Computed values

Compound; Space group; Case; Method; Result
Cu2ZnIn2S5; Cm; Ag-for-In substitution; the study of a defect (r2SCAN, along one configuration coordinate); FWHM of the defect emission band at room temperature 0.17 eV
HgZn4Te4S; I-4; -; DFT (r2SCAN); mean atomic volume 27.6 Å³ per atom
Mg2Pd5Sb2; P4/mmm; -; DFT (r2SCAN); "PDOS(EF) of palladium 4d orbitals per eV per atom of Pd 0.26; PDOS(EF) of antimony 5s orbitals per eV per atom of Sb 0.059; PDOS(EF) of antimony 5p orbitals per eV per atom of Sb 0.50"
Be3SiAs2Te2; P-4m2; -; hybrid DFT (HSE06); calculated VBM–CBM gap 1.32 eV